DFT results

| Compound | Space group | Functional | Volume of the MLFF-optimized structure without DFT optimization [Å³/atom] | Energy of formation ΔE<sub>f</sub> from a machine-learned interatomic potential at the geometry optimized with that potential rather than DFT [eV atom⁻¹] | ML-potential decomposition energy (negative if stable, structure relaxed by the potential and not by DFT) [meV per atom] |
|---|---|---|---|---|---|
| Ca<sub>5</sub>Nd<sub>4</sub>Ge<sub>10</sub> | #65 | a learned potential, on a structure that the potential relaxed and DFT didn't | 24.12 | -0.722 | 38 |
| TaF4 | I4/mmm | a learned potential, on a structure that the potential relaxed and DFT didn't | 13.25 | -3.072 | 128 |